When Li vacancy in hexagonal Li2O2 in P63/mmc (site 2c at 1/3 2/3 0.25) is calculated with r2SCAN with HSE06 band edges (remark: further charges may be stable), the no. of unpaired electrons for defect charge 0 is 1 and the no. of unpaired electrons for defect charge -1 is 0.00.
When Al_Mg in Ba2MgC6O6N6 in R-3, #148 is calculated with r2SCAN with HSE06 band edges (remark: further charges may be stable), the no. of unpaired electrons for defect charge +1 is 0.00 and the no. of unpaired electrons for defect charge 0 is 1.
We ran r2SCAN with HSE06 band edges on V_As in ordered TiRhSb0.5As0.5 in Pm, #6 (at (0.62, 0.5, 0.37) on the 1b Wyckoff position) (remark: further charges may be stable) and found that its no. of unpaired electrons for defect charge +1 is 0.00, its no. of unpaired electrons for defect charge 0 is 1, its no. of unpaired electrons for defect charge -1 is 2 and its no. of unpaired electrons for defect charge -2 is 3.
We ran r2SCAN with HSE06 band edges on C on As's site in ZnAs2 in P21/c (site 4e at 0.07 0.74 0.89) and found that its no. of unpaired electrons for defect charge 0 is 1 and its no. of unpaired electrons for defect charge -1 is 0.00.
We ran r2SCAN with HSE06 band edges on Cl_O in TmMoO4F in C2/m, #12 (crystallographic site 4i, (x, y, z) = (0.26, 0, 0.45)) (remark: further charges may be stable) and found that its no. of unpaired electrons for defect charge +1 is 0.00 and its no. of unpaired electrons for defect charge 0 is 1.
When N on O's site in GaAl3O6 in P-1 (site 2i at 0.26 0.51 0.0) is calculated with r2SCAN with HSE06 band edges, the no. of unpaired electrons for defect charge +1 is 0.00, the no. of unpaired electrons for defect charge 0 is 1 and the no. of unpaired electrons for defect charge -1 is 0.00.
We ran r2SCAN with HSE06 band edges on Ca_i in triclinic CaSi2O5 (remark: further charges may be stable) and found that its no. of unpaired electrons for defect charge +2 is 0.00, its no. of unpaired electrons for defect charge +1 is 1 and its no. of unpaired electrons for defect charge 0 is 0.00.
When N on O's site in Ag6W3O8(TeO3)4 in C2/c (site 8f at 0.23 0.41 0.45) is calculated with r2SCAN with HSE06 band edges, the no. of unpaired electrons for defect charge +1 is 0.00, the no. of unpaired electrons for defect charge 0 is 1 and the no. of unpaired electrons for defect charge -1 is 0.00.
We ran r2SCAN with HSE06 band edges on N_O in zinc antimonate in P4_2/mnm, #136 (crystallographic site 4f, (x, y, z) = (0.31, 0.31, 0)) and found that its no. of unpaired electrons for defect charge 0 is 1 and its no. of unpaired electrons for defect charge -1 is 0.00.
When Ni_Zn in La3ZnGaSe7 in P6_3, #173 is calculated with r2SCAN+rVV10 with HSE06 band edges, the no. of unpaired electrons for defect charge 0 is 2, the no. of unpaired electrons for defect charge -1 is 1 and the no. of unpaired electrons for defect charge -2 is 0.00.
When C_O in dibismuth trimolybdenum dodecaoxide in P2_1/c, #14 (4e (0.38, 0.21, 0.43)) is calculated with r2SCAN with HSE06 band edges, the no. of unpaired electrons for defect charge +4 is 0.00, the no. of unpaired electrons for defect charge +3 is 1, the no. of unpaired electrons for defect charge +2 is 0.00, the no. of unpaired electrons for defect charge 0 is 0.00 and the no. of unpaired electrons for defect charge -2 is 0.00.
When Zn_Ag in AgZnAlF6 in P-31c, #163 is calculated with r2SCAN with HSE06 band edges, the no. of unpaired electrons for defect charge +1 is 0.00, the no. of unpaired electrons for defect charge 0 is 1 and the no. of unpaired electrons for defect charge -1 is 0.00.
When Al_Hf in Ca2Hf7O16 in R-3, #148 (Wyckoff position 18f (0.0, 0.37, 0.89)) is calculated with r2SCAN with HSE06 band edges, the no. of unpaired electrons for defect charge +1 is 0.00, the no. of unpaired electrons for defect charge 0 is 1 and the no. of unpaired electrons for defect charge -1 is 0.00.
We ran r2SCAN with HSE06 band edges on Li_i in aragonite calcium carbonate in Pnma, #62 and found that its no. of unpaired electrons for defect charge +1 is 0.00 and its no. of unpaired electrons for defect charge 0 is 1.
We ran r2SCAN with HSE06 band edges on Co_Hf in Er2HfS5 in Pnma, #62 and found that its no. of unpaired electrons for defect charge 0 is 1, its no. of unpaired electrons for defect charge -1 is 0.00 and its no. of unpaired electrons for defect charge -2 is 3.
We ran r2SCAN with HSE06 band edges on V_Y in YCuSe2 in P2/m, #10 (on the 1a site, fractional coordinates 0, 0, 0) and found that its no. of unpaired electrons for defect charge -2 is 1 and its no. of unpaired electrons for defect charge -3 is 0.00.
When interstitial Co in diamond cubic Si in Fd-3m is calculated with r2SCAN with HSE06 band edges, the no. of unpaired electrons for defect charge +1 is 2 and the no. of unpaired electrons for defect charge 0 is 1.
We ran r2SCAN+rVV10 with HSE06 band edges on V_In in AgInTeS in Cc, #9 (remark: further charges may be stable) and found that its no. of unpaired electrons for defect charge +1 is 0.00, its no. of unpaired electrons for defect charge 0 is 1, its no. of unpaired electrons for defect charge -1 is 0.00 and its no. of unpaired electrons for defect charge -2 is 1.
When vanadium substituting for Ta in Ca4Ta2O9 in P2_1/c, #14 (4e (0.17, 0.51, 0.34)) is calculated with r2SCAN with HSE06 band edges (remark: further charges may be stable), the no. of unpaired electrons for defect charge 0 is 0.00, the no. of unpaired electrons for defect charge -1 is 1, the no. of unpaired electrons for defect charge -2 is 2 and the no. of unpaired electrons for defect charge -3 is 3.
We ran r2SCAN with HSE06 band edges on V_Mn in manganese tetraphosphide in Cc, #9 (on the 4a site, fractional coordinates 0.22, 0.23, 0.22) (remark: further charges may be stable) and found that its no. of unpaired electrons for defect charge 0 is 1, its no. of unpaired electrons for defect charge -1 is 0.00 and its no. of unpaired electrons for defect charge -2 is 1.
When Cl_O in Ca5Ga6O14 in Cmc2_1, #36 (at (0.16, 0.15, 0.91) on the 8b Wyckoff position) is calculated with r2SCAN with HSE06 band edges, the no. of unpaired electrons for defect charge +1 is 0.00, the no. of unpaired electrons for defect charge 0 is 1 and the no. of unpaired electrons for defect charge -1 is 0.00.
When F on O's site in beta-PtO2 in Pnnm is calculated with r2SCAN with HSE06 band edges (remark: further charges may be stable), the no. of unpaired electrons for defect charge +1 is 0.00 and the no. of unpaired electrons for defect charge 0 is 1.
We ran r2SCAN with HSE06 band edges on Pd on Hf's site in HfO2 in Pca21 and found that its no. of unpaired electrons for defect charge +2 is 0.00, its no. of unpaired electrons for defect charge +1 is 1, its no. of unpaired electrons for defect charge 0 is 0.00, its no. of unpaired electrons for defect charge -1 is 1, its no. of unpaired electrons for defect charge -2 is 0.00 and its no. of unpaired electrons for defect charge -3 is 1.
We ran r2SCAN with HSE06 band edges on Cl_O in CaGe4O9 in C2, #5 (Wyckoff position 4c at (0.22, 0.67, 0.4)) and found that its no. of unpaired electrons for defect charge +1 is 0.00, its no. of unpaired electrons for defect charge 0 is 1 and its no. of unpaired electrons for defect charge -1 is 0.00.